Task: estimate the PET-OMat-S (machine-learned potential) result for Au4In (Imma).
Answer: unit cell volume (Z = 4) 381.3 Å³

Task: estimate the PET-OMAD-S (machine-learned potential) result for ordered Ta0.5Nb0.5W (C2/c).
Answer: cell volume V (16 atoms) 264.3 Å³ and volume per atom 16.52 Å³